Computed values

crystal	symmetry	functional	result
Hf6 Sb2 W1	P6̄2m	DFT (r2SCAN)	E_hull 83 meV per atom; cohesive energy 6.02 eV atom⁻¹; DOS at the Fermi level 0.61 per eV per atom; bare linear specific-heat coefficient γb 12.96 mJ/(mol K²); mass per unit volume 12.89 g cm⁻³; DFT+SOC formation energy -0.320 eV atom⁻¹
Mg1 O6 Sr2 Tc1	Fm3̄m	DFT (r2SCAN)	E_hull 0.0 meV per atom; cohesive energy 5.47 eV atom⁻¹; DOS at the Fermi level 0.35 per eV per atom; bare linear specific-heat coefficient γb 8.2 mJ/(mol K²); mass per unit volume 5.38 g cm⁻³
Ca5 Ge3 H1	I4/mcm	DFT (r2SCAN)	E_hull 0.0 meV per atom; cohesive energy 3.45 eV atom⁻¹; DOS at the Fermi level 0.45 per eV per atom; bare linear specific-heat coefficient γb 9.63 mJ/(mol K²); mass per unit volume 3.24 g cm⁻³
Bi1 Ni2 Sc5	I4/mcm	DFT (r2SCAN)	E_hull 18 meV per atom; cohesive energy 4.44 eV atom⁻¹; DOS at the Fermi level 0.88 per eV per atom; bare linear specific-heat coefficient γb 16.56 mJ/(mol K²); mass per unit volume 5.53 g cm⁻³; DFT+SOC formation energy -0.463 eV atom⁻¹
W2RhIr	Pmmm	DFT (r2SCAN)	E_hull 19 meV per atom; cohesive energy 7.36 eV atom⁻¹; DOS at the Fermi level 0.41 per eV per atom; bare linear specific-heat coefficient γb 3.84 mJ/(mol K²); mass per unit volume 18.64 g cm⁻³; DFT+SOC formation energy -0.221 eV atom⁻¹
As1 Co1 Li1	P4/nmm	DFT (r2SCAN)	E_hull 0.0 meV per atom; DOS at the Fermi level 0.54 per eV per atom; bare linear specific-heat coefficient γb 3.78 mJ/(mol K²); mass per unit volume 5.43 g cm⁻³
Hf4Cu2In5	P2/m	DFT (r2SCAN)	E_hull 35 meV per atom; cohesive energy 4.34 eV atom⁻¹; DOS at the Fermi level 0.55 per eV per atom; bare linear specific-heat coefficient γb 14.1 mJ/(mol K²); mass per unit volume 10.64 g cm⁻³; DFT+SOC formation energy -0.235 eV atom⁻¹
In1 La1 Pt2	P6₃/mmc	DFT (r2SCAN)	E_hull 5 meV per atom; cohesive energy 5.45 eV atom⁻¹; DOS at the Fermi level 0.49 per eV per atom; bare linear specific-heat coefficient γb 4.56 mJ/(mol K²); mass per unit volume 12.13 g cm⁻³; DFT+SOC formation energy -0.985 eV atom⁻¹